formula & symmetry & case & method & result \\
\hline
monoclinic barium bismuthate & #12 & +1.5% [001] uniaxial strain & HSE06 & first-shell O bond distance (max.) 2.317 Å; ⟨ε$_⊥$⟩ -0.468 % \\
ruthenium(VIII) oxide (RuO$_4$) & #15 & +2% isotropic strain within the (001) plane & r²SCAN+D3(BJ) & first-shell O bond distance (max.) 1.689 Å; perpendicular strain ε$_⊥$ along the (001) normal -0.964 % \\
Mg2PdO3 & Immm & - & r²SCAN & first-shell O bond distance (max.) 2.281 Å \\